Calculated properties

N12 run on VAu (P4/nmm, No. 129) (remark: doubtful) finished: lowest optical phonon at the zone centre (negative if imaginary) = 101.8 cm⁻¹
GFN1-xTB (tight binding) run on Ga6NP2As3 (P3m1, No. 156) finished: lowest optical phonon at the zone centre (negative if imaginary) = 35.38 cm⁻¹
SG4 run on La2AgPb (Fm-3m, No. 225) finished: lowest optical phonon at the zone centre (negative if imaginary) = 54.83 cm⁻¹
r²SCAN run on Ti4Ta4CrMo (P-1, No. 2), under biaxial strain of -3.6% in the (001) plane, other dimensions fixed finished: lowest optical phonon at the zone centre (negative if imaginary) = 97.19 cm⁻¹
GGA-PBEsol run on CuGa3As2Se2 (P-4m2), at 3 GPa finished: lowest optical phonon at the zone centre (negative if imaginary) = 50.78 cm⁻¹
HSE12s run on Rb2PdF5 (P4/mmm, No. 123), under 7.5 GPa finished: lowest optical phonon at the zone centre (negative if imaginary) = 74.06 cm⁻¹
GGA-PBEsol run on germanium-III, applied [110]–[001] shear of +3.38% finished: lowest optical phonon at the zone centre (negative if imaginary) = 48.97 cm⁻¹
PET-OMat-S (machine-learned potential) run on C15 uranium dialuminide finished: lowest optical phonon at the zone centre (negative if imaginary) = 56.49 cm⁻¹
PET-OMat-S (machine-learned potential) run on NiAs-type IrSn, under 6 GPa finished: lowest optical phonon at the zone centre (negative if imaginary) = 108.1 cm⁻¹
GGA-PBEsol run on Hf5ZrO6 (P-6, No. 174), applied [1-100]–[0001] shear of +3% finished: lowest optical phonon at the zone centre (negative if imaginary) = 129.2 cm⁻¹
DFT-LDA run on Ti3InB (Pm-3m, No. 221) finished: lowest optical phonon at the zone centre (negative if imaginary) = 153.8 cm⁻¹
GGA-PBEsol run on FePtF6 (R-3), on the lattice of CuPtF6 finished: lowest optical phonon at the zone centre (negative if imaginary) = 133.9 cm⁻¹
PET-OMAD-S (machine-learned potential) run on Ti3CuAl2 (P3m1) finished: lowest optical phonon at the zone centre (negative if imaginary) = 62.72 cm⁻¹
HSE run on WRu2 (P-1, No. 2) finished: lowest optical phonon at the zone centre (negative if imaginary) = 48.22 cm⁻¹
GGA-PBEsol run on tetragonal Bi2Pd finished: lowest optical phonon at the zone centre (negative if imaginary) = 41.85 cm⁻¹
GGA-PBEsol run on Ga3SbN3As (P3m1, No. 156) finished: lowest optical phonon at the zone centre (negative if imaginary) = 37.70 cm⁻¹
MACE-MPA-0 (machine-learned potential) run on CuSi (Immm, No. 71) finished: lowest optical phonon at the zone centre (negative if imaginary) = 78.97 cm⁻¹
PET-OMat-S (machine-learned potential) run on Na3K3Zn2NiO6 (P31m, No. 157) finished: lowest optical phonon at the zone centre (negative if imaginary) = -110.4 cm⁻¹
MACE-MPA-0 (machine-learned potential) run on ordered Pd2Si0.5Ge0.5 (Imma, No. 74) finished: lowest optical phonon at the zone centre (negative if imaginary) = -25.44 cm⁻¹
r²SCAN run on SnGe (P3m1) finished: lowest optical phonon at the zone centre (negative if imaginary) = 37.89 cm⁻¹
r²SCAN run on Fr2LiScBr2Cl4 (I4/mmm, No. 139) finished: lowest optical phonon at the zone centre (negative if imaginary) = -52.31 cm⁻¹, mean electronic relative permittivity = 3.128, long-wavelength refractive index (mean over directions) = 1.769, birefringence (extraordinary less ordinary index) = 0.020
r²SCAN run on Sc2CS (R3m, No. 160) finished: lowest optical phonon at the zone centre (negative if imaginary) = 206.6 cm⁻¹
GGA-PBEsol run on LiIrBi2O6 (R3, No. 146) finished: lowest optical phonon at the zone centre (negative if imaginary) = 94.87 cm⁻¹
GGA-PBEsol run on Ta3PtB4 (Pmmm) finished: lowest optical phonon at the zone centre (negative if imaginary) = 93.50 cm⁻¹